Computed values

formula  space group  theory  result
LuSi2NbO8  I-4, no. 82  PBEsol  conventional cell volume 233.4 Å³; number of atoms in the cell 24; volume per atom 9.726 Å³
SrCu2O2  I41/amd, no. 141  SevenNet-l3i5 (machine-learned potential)  volume of the unit cell (20 atoms) 300.9 Å³; volume per atom 15.05 Å³